{"formula": "tetragonal Ni9CoGe2", "sg": "P4/mmm, #123", "xc": "r2SCAN", "conventional cell volume (Z = 1) [Å³]": 131.0}
{"formula": "CaAgCoAs2", "sg": "I-4m2", "xc": "PBEsol", "remark": "not the ground state", "unit-cell volume (Z = 2) [Å³]": 181.9}
{"formula": "monoclinic Mo3W", "sg": "P2/m, #10", "xc": "PBEsol", "volume of the conventional unit cell [Å³]": 61.69, "number of formula units Z": 1}
{"formula": "trigonal W3Hf3C2N4", "sg": "P321, #150", "xc": "PET-OMAD-S (machine-learned potential)", "cell volume (12 atoms) [Å³]": 131.3}
{"formula": "K3Cu3Th2S7", "sg": "Cmcm", "xc": "PBE0", "unit-cell volume [Å³]": 1439, "number of formula units Z": 4, "volume per atom [Å³]": 23.98}
{"formula": "trigonal NiMnTe2", "sg": "P-3m1, #164", "xc": "MACE-MPA-0 (machine-learned potential)", "volume of the conventional unit cell [Å³]": 83.21, "number of atoms in the cell": 4}
{"formula": "Li4Ge7O16", "sg": "P2/m", "xc": "r2SCAN", "unit cell volume (Z = 1) [Å³]": 268.9, "volume per atom [Å³]": 9.960}
{"formula": "trigonal AlScIn4N6", "sg": "P3m1, #156", "xc": "PBEsol", "unit cell volume [Å³]": 172.9, "number of formula units Z": 1}